DFT results

compound	symmetry	case	method	maximum first-shell B–neighbour separation r_max [Å]	strain averaged over the two transverse directions [%]
triiron boride	Pnma	+0.5% uniaxial strain along [001]	DFT (PBEsol)	2.478	-0.137